Task: estimate the r2SCAN+U result for Cd2F15Ni3 in R3, no. 146.
Answer: cell volume V (hexagonal axes, 60 atoms) 729.6 Å³

Q: What does r2SCAN+U give for F3LiV in P6_322, no. 182?
A: The conventional cell volume (Z = 2) is 111.9 Å³.

Task: estimate the r2SCAN+SOC result for TaNbC2 in P4/mmm.
Answer: conventional cell volume (4 atoms) 44.67 Å³

Task: estimate the DFT (PBE) result for α-manganous sulfide in Fm-3m, no. 225 (remark: not the ground state; doubtful).
Answer: cell volume 134.9 Å³ and number of formula units Z 4

Task: estimate the r2SCAN+D3(BJ) result for CsKRb2Mg4Sb4 in I4mm.
Answer: conventional cell volume 802.5 Å³, number of formula units Z 2 and volume per atom 33.44 Å³

Task: estimate the r2SCAN meta-GGA result for B3Nb in C2/c, no. 15.
Answer: cell volume V 276.8 Å³ and number of atoms in the cell 32

Q: What does DFT (PBEsol) give for Cu5Ta in P4/mmm, no. 123?
A: The conventional cell volume (Z = 1) is 74.59 Å³.

Q: What does SCAN give for AlIrMgTi in F-43m, no. 216?
A: The volume of the unit cell (16 atoms) is 236.3 Å³.

Task: estimate the r2SCAN meta-GGA result for GaSb (gallium(III) antimonide).
Answer: unit cell volume 230.9 Å³ and number of formula units Z 4

Task: estimate the HSE06 hybrid DFT result for Th3AsN3 in R3m.
Answer: volume of the conventional unit cell (hexagonal axes) 406.6 Å³, number of formula units Z 3 and volume per atom 19.36 Å³

Q: What does r2SCAN+U give for FeMoO4Zn in Imma, no. 74?
A: The unit cell volume is 318.1 Å³ and the number of atoms in the cell is 28.

Q: What does r2SCAN meta-GGA give for BaMgO8Se2 in R-3, no. 148?
A: The unit cell volume (hexagonal axes) is 495.0 Å³ and the number of formula units Z is 3.

Task: estimate the PET-OMAD-S (machine-learned potential) result for HgSe2Te2Zn3 in Cm, no. 8.
Answer: cell volume V 848.9 Å³ and number of formula units Z 4

Q: What does rev-vdW-DF2 give for AlGaS4Sr in P4/nbm, no. 125?
A: The unit cell volume (14 atoms) is 332.0 Å³.

Q: What does r2SCAN meta-GGA give for C3NbSiW in P3m1, no. 156?
A: The unit cell volume is 74.44 Å³ and the number of formula units Z is 1.

Q: What does PET-OMAD-S (machine-learned potential) give for TaSi2 (tantalum disilicide) in Fm-3m, no. 225?
A: The unit cell volume is 214.6 Å³ and the number of atoms in the cell is 12.